| Compound | Space group | Theory | B_0 [GPa] |
|---|---|---|---|
| NiAs-type MnSe | P63/mmc | r2SCAN | 70 |
| AgMg3(CO3)4 | C2 | r2SCAN | 104 |
| AuNiLa2N | #123 | r2SCAN | 102 |
| HfScCuSe4 | #74 | r2SCAN | 72 |